Simulation summary

1. MgMnGe (No. 129): PBEsol (remark: other calculations of this phase find no net moment) magnetic moment 1.89 μB per formula unit
2. BaCo2(PO4)2·H2O (No. 5): r2SCAN+U magnetic moment per formula unit 0.00 μB